| Compound | System | Method | Remark | E_form at the VBM (q = +2) [eV] |
|---|---|---|---|---|
| tri-α-PbO2-type ZnTa2O6 | native Zn interstitial, under the most favorable growth conditions for the defect | r²SCAN with HSE06 band edges | further charges may be stable | -5.60 |